DFT results

- Al$_2$Mg$_2$Te$_2$S$_3$ (space group No. 164), at T = 300 K: r²SCAN+rVV10 median phonon mean free path for heat conduction 26 nm, v$_{median}$ of heat-carrying phonons 2.3 km/s, median τ of heat-carrying phonons 13 ps
- Fe$_5$W (space group No. 189), at the lattice parameters of WNi$_5$: PBEsol+DMFT maximum PM-phase persistent d-shell moment 0.499 μ_B, largest instantaneous d-shell magnetic moment 1.869 μ_B, m*/m$_{band}$ 1.592